Calculated properties

With GGA-PBEsol, we obtain for AlB2-type yttrium diboride a volume of the unit cell (3 atoms) of 35.49 Å³. Calculations on LuCu [Pnma] with r2SCAN+rVV10 yield a volume of the unit cell (8 atoms) of 155.6 Å³ and a volume per atom of 19.45 Å³. With r2SCAN+rVV10, we obtain for orthorhombic Cd2ThSe4 [Cccm] a cell volume V of 723.0 Å³, a number of formula units Z of 4 and a volume per atom of 25.82 Å³. Calculations on trigonal Zr2Au4Mg3 [P-3m1] with GGA-PBEsol yield a unit cell volume of 168.6 Å³ and a number of atoms in the cell of 9. With LDA, we obtain for triclinic MgLiCuGeSTe3 [P1] a volume of the unit cell (8 atoms) of 205.1 Å³. Calculations on tetragonal OsBi4I2 [I4/m] with r2SCAN+rVV10 yield a volume of the unit cell of 970.8 Å³, a number of atoms in the cell of 28 and a volume per atom of 34.67 Å³. Calculations on LuO(OH) [Pnma] with r2SCAN+D4 yield a unit-cell volume of 161.4 Å³, a number of atoms in the cell of 16 and a volume per atom of 10.09 Å³. Calculations on rhombohedral Sr2AgAs [R-3m] with TPSSh yield a conventional cell volume (hexagonal axes, 12 atoms) of 416.5 Å³ and a volume per atom of 34.71 Å³. Calculations on hexagonal ScV2N2I [P-6m2] with AM05 yield a unit-cell volume (Z = 1) of 82.08 Å³. Calculations on monoclinic Hf2Ti3N5 [C2/m] with WC yield a cell volume V of 206.6 Å³ and a number of formula units Z of 2. With r2SCAN+rVV10, we obtain for monoclinic Tl2Nb4O11 [C2/c] a volume of the unit cell of 933.0 Å³ and a number of atoms in the cell of 68. Calculations on AgAl(SO4)2 [C2/m] with r²SCAN yield a conventional cell volume of 289.7 Å³, a number of atoms in the cell of 24 and a volume per atom of 12.07 Å³.